Compound; Symmetry; Method; Result
CsCu2IBrCl; P21/m; r2SCAN+rVV10; valence-band separation Ev1 − Ev2 0.15 eV
Sc4Ni2GaGe4; C2/m; DFT-r2SCAN; "Drude plasma energy ħΩ_p 2.14 eV; vF,rms 2.88 ×10⁵ m/s; ρλ 33.7 ×10⁻¹⁶ Ω m²; lowest plasma frequency ωp 1.53 eV; maximum Drude plasma frequency 2.56 eV; resistivity–mean free path product along the best axis 24.2 ×10⁻¹⁶ Ω m²"
C10H8N2Se; P-1; r2SCAN+rVV10; electron effective mass m* 2.60 m0
ZrTaSn; I4/mmm; DFT-r2SCAN; "real part of the dielectric function at 633 nm -0.34; imaginary relative permittivity (2nk) at 633 nm 21"
ordered PbS0.2Te0.8; Imm2; DFT-r2SCAN; "density ρ 7.769 g/cm3; average distance from each atom to its closest neighbor 3.087 Å; unit-cell parameter a 4.543 Å; unit cell dimension b 32.06 Å; cell parameter along the c axis 4.632 Å; mean first-shell distance at the Pb site 3.209 Å"
V3P; P42/n; DFT-r2SCAN; "elastic tensor component C11 302 GPa; elastic tensor component C12 203 GPa; elastic tensor component C13 140 GPa; elastic tensor component C33 357 GPa; elastic tensor component C44 114 GPa; elastic tensor component C66 140 GPa"
LiYMgWN4; I-4; DFT-r2SCAN; "density ρ 5.92 g/cm3; cohesive energy 5.44 eV per atom"
Ca6InO8; Fm-3m; DFT-r2SCAN; "real part of the dielectric function at 633 nm 3.6; imaginary relative permittivity (2nk) at 633 nm 0.40"